DFT results

Crystal  Symmetry  Theory  Direct absorption onset at α = 1 μm⁻¹ [eV]  Computed onset–gap separation (E_onset − E_gap) [eV]  Direct absorption onset at α = 10 μm⁻¹ [eV]  α at 589 nm (direct transitions only) [per μm]  Ideal PCE at 0.5 μm absorber thickness (direct transitions only) [%]
Cs6OS2  P21/c  r2SCAN+rVV10 shifted to the HSE06 gap  3.41  0.48  3.62  0.00  2.4
Bi2FeSnO6  P21/c  r2SCAN+U shifted to the HSE06 gap  3.30  0.37  3.97  0.00  2.1
ClH₂IO₂Sr₂  P3m1, #156  r2SCAN shifted to the HSE06 gap  5.67  1.30  5.94  0.00  0.0
CdF₆MnPb  P-31c, #163  r2SCAN+U shifted to the HSE06 gap  4.63  0.70  6.04  0.00  0.0